Calculated properties

DFT-HSE06 run on PbLa2Se4 in I-42d, No. 122 finished: total magnetic moment = 0.00 μB/formula unit
DFT-r2SCAN run on K6Ta3Nb3O12(BO3)4 in P-62m, No. 189 finished: total spin moment = 0.00 μB per formula unit
DFT-r2SCAN run on Co4Mn3CrS8 in P-4, No. 81 finished: net magnetic moment = 7.00 μB/formula unit
DFT-PBE run on RuCu2 in Fm-3m, No. 225 (remark: another spin order may be lower) finished: magnetic moment = 1.81 μB/formula unit
DFT-HSE06 run on Co3Pt2Ni in P3m1, No. 156 (remark: another spin order may be lower) finished: total magnetic moment = 7.96 μB per formula unit
r2SCAN+rVV10 run on Cs2SnTe4 in Pnma, No. 62 finished: total spin moment per formula unit = 0.00 μB
r2SCAN+rVV10 run on GdZrSb in I4/mmm finished: magnetic moment per formula unit = 7.8 μB
r2SCAN+rVV10 run on Sc(OH)2Br in C2/c finished: magnetic moment = 0.00 μB/formula unit
DFT-r2SCAN run on Ca2MnCuSi2 in P-4m2 finished: magnetic moment = 4.00 μB/formula unit
DFT (LDA) run on L12-ordered Fe3Pt finished: total spin moment = 0.00 μB per formula unit
OFR2 run on B1 NpS (remark: another spin order may be lower) finished: net moment = 3.79 μB/formula unit
DFT-r2SCAN run on Cu2OSe in Cmcm, No. 63 finished: magnetic moment = 0.00 μB per formula unit
rMS-RPBEl run on CoRh2Pt in I-4m2 finished: net magnetic moment = 2.56 μB per formula unit
vdW-DF-cx run on β-SnSe in Cmcm, No. 63 finished: total spin moment = 0.00 μB per formula unit
DFT-r2SCAN run on LuScO3 in Ibca, No. 73 finished: net magnetic moment = 0.00 μB per formula unit
r2SCAN+U+rVV10 run on MnPd2Cl6 in P-31m, No. 162 finished: total magnetic moment = 0.00 μB/formula unit
DFT-r2SCAN run on K2Na2IO6 in C2/m, No. 12 finished: net magnetic moment = 1.00 μB/formula unit
DFT-PBEsol run on NiAgCu3 in R3m, No. 160 finished: net moment = 0.18 μB/formula unit
revTPSS run on CoFe3B4 in Pm, No. 6 (remark: other calculations of this phase find no net moment) finished: magnetic moment = 3.59 μB/formula unit
DFT-HSE06 run on CoO in R3m, No. 160 finished: total spin moment per formula unit = 0.00 μB
r2SCAN+U run on LuFe2O4 in P1, No. 1 finished: total magnetic moment = 0.00 μB/formula unit
DFT-r2SCAN run on Ba2NiWO6 in Fm-3m, No. 225 (remark: other calculations of this phase find no net moment) finished: magnetic moment per formula unit = 1.96 μB
DFT-r2SCAN run on Al5B3C6 in Cm, No. 8 finished: net magnetic moment = 0.00 μB/formula unit
DFT-r2SCAN run on AlTiN in P4/nmm, No. 129 finished: total spin moment = 0.00 μB/formula unit
HSEsol run on CsZn4P3 in P4/mmm finished: total magnetic moment per formula unit = 0.00 μB
r2SCAN+rVV10 run on Cd2In6Sn2AsP9 in P1 finished: total magnetic moment per formula unit = 0.00 μB
vdW-DF3-opt2 run on LiWN2H3 in P-6m2, No. 187 finished: total magnetic moment = 0.00 μB/formula unit
DFT-r2SCAN run on TlSc2Ga3O9 in P63cm finished: magnetic moment = 0.00 μB/formula unit
DFT-r2SCAN run on Sc4NbV3Si4 in I-42m, No. 121 (remark: another spin order may be lower) finished: net magnetic moment = 2.43 μB per formula unit
r2SCAN+rVV10 run on CoRhBi2 in P-3m1 finished: magnetic moment per formula unit = 1.67 μB
DFT-HSE06 run on PuSi3 in Pm-3m, No. 221 (remark: not the ground state) finished: magnetic moment = 4.68 μB per formula unit
DFT-HSE06 run on Zn2GaO2N in Cmc2_1, No. 36 finished: net magnetic moment = 0.00 μB per formula unit